DFT results

Compound & Space group & Theory & Remark & Result \\
\hline
La$_2$Mg$_2$Sb$_2$As & I4/mmm & r2SCAN+D3(BJ)-ATM & - & unit cell volume 399.6 Å³; number of atoms in the cell 14; volume per atom 28.54 Å³ \\
Ga$_3$In$_8$ & C2/m & PET-OMAD-S (machine-learned potential) & doubtful: it relaxed to a cell whose proportions differ from the given one's by over 8% & unit cell volume (22 atoms) 518.9 Å³ \\
Ca4MgTe3Se2 & Cm & r2SCAN meta-GGA & - & unit cell volume 580.4 Å³; number of formula units Z 2; volume per atom 29.02 Å³ \\
SnInMg$_2$Sr & I4mm & optB88-vdW & - & unit cell volume 284.2 Å³; number of formula units Z 2 \\
normal spinel magnesium gallate & - & DFT (PBE) & - & unit cell volume 614.4 Å³; number of atoms in the cell 56 \\
TaSbO$_5$ & Pm & SevenNet-0 (machine-learned potential) & doubtful & unit cell volume 99.08 Å³; number of formula units Z 1 \\
PdNiY$_2$Si & Cm & r2SCAN meta-GGA & - & unit cell volume 189.4 Å³; number of atoms in the cell 10; volume per atom 18.94 Å³ \\
Al$_4$P$_2$AsSb & P3m1 & HSE06 hybrid DFT & - & unit cell volume 184.6 Å³; number of formula units Z 1 \\